C10H8BCl2N2 (P-1, No. 2)
functional: rVV10
volume of the conventional unit cell: 498.1 Å³
number of formula units Z: 2

palladium tin arsenide (Pd8SnAs2) (P-1, No. 2)
functional: DFT (r2SCAN)
unit-cell volume: 174.3 Å³
number of atoms in the cell: 11

Ni8GeSi7 (P-1, No. 2)
functional: DFT (r2SCAN)
unit-cell volume: 386.2 Å³
number of formula units Z: 2

hafnium titanium tin sulfide (HfTiSnS6) (Cm, No. 8)
functional: r2SCAN+D3(BJ)
unit cell volume: 389.8 Å³
number of atoms in the cell: 18
volume per atom: 21.66 Å³

CO2 (P42/mnm)
functional: PET-MAD-S 1.6+D3(BJ) (machine-learned potential)
unit cell volume (6 atoms): 85.13 Å³

HgBa2Ca2Fe3O8 (P4/mmm, No. 123)
functional: PET-OMat-S (machine-learned potential)
volume of the unit cell (16 atoms): 259.3 Å³
volume per atom: 16.20 Å³

vanadium nickel tin silicide (V4Ni4SnSi3) (P-43m, No. 215)
functional: DFT-PBE
cell volume V: 174.4 Å³
number of atoms in the cell: 12
volume per atom: 14.53 Å³

hafnium tin sulfide (HfSnS4) (Imma, No. 74)
functional: PET-OMAD-S (machine-learned potential)
volume of the unit cell (24 atoms): 544.0 Å³
volume per atom: 22.66 Å³

Zr2WVC4 (R3m)
functional: DFT-PBEsol
unit cell volume (hexagonal axes, 24 atoms): 264.4 Å³

lead cadmium sulfide (Pb5CdS6) (C2/m, No. 12)
functional: hybrid DFT (HSE06)
cell volume V (24 atoms): 614.4 Å³

Ag8CdZn15Ga8S32 (I-4)
functional: r2SCANh
cell volume: 2647 Å³
number of formula units Z: 2
volume per atom: 20.68 Å³

nickel boride (Ni3B) (Pnma, No. 62)
functional: rev-vdW-DF2
unit cell volume: 149.1 Å³
number of formula units Z: 4
volume per atom: 9.320 Å³

Mg4HfSiO8 (P3m1, No. 156)
functional: hybrid DFT (HSE06)
unit cell volume: 158.6 Å³
number of atoms in the cell: 14

Mg2SnSiO6 (R3)
functional: DFT-PBEsol
volume of the unit cell (hexagonal axes, 30 atoms): 300.1 Å³
volume per atom: 10.00 Å³

CdGePBi (I2_12_12_1, No. 24)
functional: DFT (LDA)
unit-cell volume: 425.5 Å³
number of atoms in the cell: 16
volume per atom: 26.59 Å³

Zr2CrNi9 (P4/mmm)
functional: DFT (r2SCAN)
conventional cell volume (12 atoms): 146.8 Å³

Rh-Sn-Pb compound Rh4Sn3Pb5 (P-43m, No. 215)
functional: AM05
cell volume: 271.2 Å³
number of atoms in the cell: 12
volume per atom: 22.60 Å³

c-BN
functional: revPBE
unit-cell volume: 47.86 Å³
number of atoms in the cell: 8
volume per atom: 5.983 Å³

Li-Bi compound Li3Bi (P6_3/mmc, No. 194)
functional: PBE+D3(BJ)
volume of the conventional unit cell: 155.5 Å³
number of formula units Z: 2

CaY2Te3 (P-3m1)
functional: r2SCAN+rVV10
unit cell volume: 178.9 Å³
number of formula units Z: 1

Mn2HfZrO6 (R3)
functional: DFT (r2SCAN)
volume of the conventional unit cell (hexagonal axes): 361.2 Å³
number of formula units Z: 3

Ba2CdZnO2S2 (P3m1, No. 156)
functional: rVV10
unit cell volume: 185.3 Å³
number of formula units Z: 1

PtCo5Si3 (Amm2)
functional: DFT (r2SCAN)
remark: doubtful
unit-cell volume: 213.5 Å³
number of atoms in the cell: 18

NiCuAl4 (P4/mmm)
functional: DFT-PBEsol
cell volume V: 92.13 Å³
number of atoms in the cell: 6